Computed values

| Compound | Symmetry | Theory | Result |
|---|---|---|---|
| Mg3ZnSeS2Te | Pmm2 | r2SCAN | unit cell volume (8 atoms) 200.1 Å³ |
| Ti2CrCN2 | P-3m1 | PET-OMat-S (machine-learned potential) | unit cell volume 57.02 Å³; number of formula units Z 1; volume per atom 9.503 Å³ |
| CoPd2Te2 | Ibam | PBEsol | unit cell volume 353.2 Å³; number of formula units Z 4 |
| RbFeO2 (rubidium ferrite) | P2_12_12_1 | r2SCAN | unit cell volume (Z = 4) 269.8 Å³; volume per atom 16.86 Å³ |
| InGa3N4 | R3m | PET-OMat-S (machine-learned potential) | unit cell volume (hexagonal axes) 307.4 Å³; number of atoms in the cell 24 |
| InGa2AlN2P2 | Pm | HISS | unit cell volume 128.5 Å³; number of formula units Z 1 |
| Hf2NbCN2 | I4mm | MACE-MPA-0 (machine-learned potential) | unit cell volume 140.0 Å³; number of atoms in the cell 12; volume per atom 11.67 Å³ |
| Ca3Zn2As4 | C2/m | SevenNet-l3i5 (machine-learned potential) | unit cell volume (Z = 2) 409.6 Å³ |
| tetragonal zirconium trialuminide | - | r2SCAN | unit cell volume 275.2 Å³; number of atoms in the cell 16; volume per atom 17.20 Å³ |
| CoNi | R-3m | PBEsol | unit cell volume (hexagonal axes, Z = 3) 62.16 Å³ |
| Cr5Si | P-3m1 | r2SCAN | unit cell volume (6 atoms) 72.42 Å³ |
| PdSe (palladium monoselenide) | P4_2/m | PBE | unit cell volume 327.9 Å³; number of atoms in the cell 16 |